Formula & Space group & Case & Functional & Result & observed \\
\hline
InGa3P2Sb2 & P-4m2 & -1% biaxial strain in the (001) plane & HSE06 & lowest optical-branch frequency at the BZ center (negative for an imaginary mode) 52.88 1/cm & - \\
cubic AuHfNbTa & F4̄3m, No. 216 & - & PBEsol & lowest optical-branch frequency at the BZ center (negative for an imaginary mode) 121.3 1/cm; electron-phonon mass enhancement parameter λ 0.495; electronic mean free path ℓ at 300 K 3.525 nm & - \\
Y2GaGe & Amm2 & - & PET-MAD-S 1.6 (machine-learned potential) & lowest optical-branch frequency at the BZ center (negative for an imaginary mode) 91.92 1/cm & - \\
orthorhombic MoN₂Ti₂V & Imm2, No. 44 & -1% [001] uniaxial strain & PBEsol & lowest optical-branch frequency at the BZ center (negative for an imaginary mode) 161.7 1/cm & - \\
orthorhombic CLiNO & Cmcm, No. 63 & - & HSE06+D3(BJ) & lowest optical-branch frequency at the BZ center (negative for an imaginary mode) 62.14 1/cm & - \\
trigonal Hg₂S₃Se₃Zn₄ & P3m1, No. 156 & +2% [0001] uniaxial strain & PET-OMAD-S (machine-learned potential) & lowest optical-branch frequency at the BZ center (negative for an imaginary mode) 22.44 1/cm & - \\
orthorhombic Ni₅Zr & Cmmm, No. 65 & -0.8% [010] uniaxial strain & r2SCAN & lowest optical-branch frequency at the BZ center (negative for an imaginary mode) 132.6 1/cm & - \\
ScAgO & P4/nmm & - & MACE-MPA-0 (machine-learned potential) & lowest optical-branch frequency at the BZ center (negative for an imaginary mode) 69.31 1/cm & - \\
rhombohedral perovskite potassium niobate & - & - & PBEsol & lowest optical-branch frequency at the BZ center (negative for an imaginary mode) 176.7 1/cm; lattice thermal conductivity at 300 K, averaged over x, y and z 8.539 W/m-K; κ_lat ⊥ c at 300 K 8.779 W/m-K; κL along the c axis at 300 K 8.060 W/m-K; average κL at 300 K (isotopically pure) 8.588 W/m-K & KNbO3 (orthorhombic, Amm2): thermal conductivity = 4 W/(m K) \\
monoclinic Ba₂In₃Mg & Cm, No. 8 & - & PBEsol & lowest optical-branch frequency at the BZ center (negative for an imaginary mode) 57.59 1/cm; electron-phonon mass enhancement parameter λ 0.403; electronic mean free path ℓ at 300 K 4.614 nm & - \\
MgZn2Ge3As6 & C2 & on the lattice of Zn2CdGe3As6 & SevenNet-0 (machine-learned potential) & lowest optical-branch frequency at the BZ center (negative for an imaginary mode) 57.15 1/cm & - \\
tetragonal CsIn₂KPb₂ & P4mm, No. 99 & - & r2SCAN & lowest optical-branch frequency at the BZ center (negative for an imaginary mode) 25.56 1/cm & - \\